Q: What does r²SCAN give for Mg1 Nb1 O6 Ta1 [P-31c]?
A: The volume per atom is 11.6 Å^3/atom.

Q: What does r²SCAN give for Cu1 F8 In1 Na2 [P-1]?
A: The volume per atom is 12.7 Å^3/atom.

Q: What does HSE06 give for As1 Ge2 P2 Sb1 Zn2 [P1]?
A: The volume per atom is 22.7 Å^3/atom.

Q: What does r²SCAN give for LaAg2In2 [I4/mmm]?
A: The volume per atom is 24.7 Å^3/atom.